Simulation summary

When cubic NiRuAl2 intermetallic [Fm-3m, #225] is calculated with r²SCAN, the volume of the unit cell (Z = 4) is 199.8 Å³ and the volume per atom is 12.49 Å³.

We ran rev-vdW-DF2 on AgZnGe [F-43m] and found that its volume of the unit cell is 237.3 Å³ and its number of atoms in the cell is 12.

We ran GGA-PBE on La2BiAlO6 [P4/mmm] and found that its volume of the unit cell (Z = 1) is 144.5 Å³.

When monoclinic YSb3Se6 [Pm, #6] is calculated with r²SCAN, the volume of the unit cell (10 atoms) is 294.0 Å³.

When W (tungsten) is calculated with GGA-PBEsol, the volume of the unit cell (2 atoms) is 31.44 Å³ and the volume per atom is 15.72 Å³.

We ran r²SCAN on orthorhombic titanium gold boride Ti2AuB2 [Cmmm, #65] and found that its volume of the unit cell is 117.5 Å³ and its number of atoms in the cell is 10.

When monoclinic GaInPAs [Cm, #8] is calculated with GFN1-xTB (tight binding), the volume of the unit cell is 584.9 Å³ and the number of atoms in the cell is 24.

We ran SevenNet-0 (machine-learned potential) on Mo2Cr3 [I4/mmm] and found that its volume of the unit cell (Z = 2) is 134.2 Å³.

When tetragonal cerium cobalt silicide CeCo2Si2 [I4/mmm, #139] is calculated with r²SCAN, the volume of the unit cell (Z = 2) is 149.4 Å³ and the volume per atom is 14.94 Å³.

When TiVRu2 [Fm-3m] is calculated with GGA-PBEsol, the volume of the unit cell (Z = 4) is 217.4 Å³.

We ran GGA-PBEsol on rhombohedral tantalum tungsten silicide TaWSi2 [R-3m, #166] and found that its volume of the unit cell (hexagonal axes, Z = 3) is 192.8 Å³ and its volume per atom is 16.07 Å³.

We ran r2SCAN+rVV10 on NaGeSiN3 [Cc] and found that its volume of the unit cell is 267.8 Å³ and its number of atoms in the cell is 24.